Computed values

1. AgNCO (P21/m): rVV10 conventional cell volume 120.4 Å³, number of atoms in the cell 8
2. Mg3Nb4O12F2 (R-3m): DFT-r2SCAN conventional cell volume (hexagonal axes) 800.1 Å³, number of atoms in the cell 63
3. C17H15CdNO6 (C2/c): r²SCAN+rVV10 conventional cell volume (Z = 4) 1499 Å³
4. B19 PdTi: DFT-PBEsol conventional cell volume (4 atoms) 60.28 Å³
5. ordered Hf0.5Ti0.5Al (P4/mmm): MS-PBEl conventional cell volume (4 atoms) 69.93 Å³, volume per atom 17.48 Å³
6. La5Pd2Al3 intermetallic (Cmcm): DFT-r2SCAN conventional cell volume 1089 Å³, number of atoms in the cell 40
7. Nb2Ru (I4/mmm): HSEsol conventional cell volume (Z = 2) 95.99 Å³
8. HfN (hafnium nitride) (P63mc): DFT-PBEsol conventional cell volume (4 atoms) 57.45 Å³, volume per atom 14.36 Å³
9. SrMg5Pt2 (Immm): r²SCAN+rVV10 conventional cell volume 357.8 Å³, number of atoms in the cell 16, volume per atom 22.36 Å³
10. PbAl2HfO6 (Amm2): SevenNet-l3i5 (machine-learned potential) conventional cell volume (20 atoms) 229.9 Å³
11. Ga2SeS (C2/m): PET-OMat-S+D3(BJ) (machine-learned potential) conventional cell volume 370.3 Å³, number of formula units Z 4
12. theta-Al2O3: PET-OMat-S (machine-learned potential) conventional cell volume (Z = 4) 193.0 Å³, volume per atom 9.648 Å³
13. Cs2ZrSb2 (Ibam): r²SCAN+rVV10 conventional cell volume 933.2 Å³, number of formula units Z 4, volume per atom 46.66 Å³
14. PdCrO2 (R-3m): DFT-PBEsol conventional cell volume (hexagonal axes, 12 atoms) 129.0 Å³
15. Ca3Zr3In2C2 (calcium zirconium indium carbide) (P-4m2): DFT-r2SCAN conventional cell volume 215.3 Å³, number of formula units Z 1
16. Na4Co3IrTe8 (sodium cobalt iridium telluride) (R-3m): SevenNet-l3i5 (machine-learned potential) conventional cell volume (hexagonal axes, 48 atoms) 1359 Å³